{"compound": "PdNiLa2O6", "space_group": "C2/m", "method": "r2SCAN+U", "La 5d electron count per atom (filled states)": 1.1, "occupied La 5d band centre relative to the VBM [eV]": -2.86, "La 4f electron count per atom (filled states)": 0.2, "occupied La 4f band centre relative to the VBM [eV]": -2.01, "Ni 3d electron count per atom (filled states)": 8.1, "occupied Ni 3d band centre relative to the VBM [eV]": -2.83}
{"compound": "ZrTi4C4", "space_group": "I4/m", "method": "N12", "volume per atom [Å³ per atom]": 11.4}
{"compound": "In4Pt", "space_group": "P4/mmm", "method": "r2SCAN meta-GGA", "EFG tensor eigenvalue V_zz for In [×10²¹ V/m²]": 16.2, "η_Q(In)": 0.12, "In NQCC (absolute value) [MHz]": 303, "highest NQR transition frequency for In [MHz]": 50.4}
{"compound": "Hf2Pd2InBi", "space_group": "I-42d", "method": "r2SCAN meta-GGA", "electron density-of-states effective mass [m₀]": 0.91, "N_C (300 K) [per cm³]": 2.2e+19, "energy distance from the lowest conduction band to the next [eV]": 0.00, "effective mass of holes [m₀]": 0.66, "m*_DOS,h [m₀]": 2.0, "effective DOS N_v (T = 300 K) [per cm³]": 6.9e+19}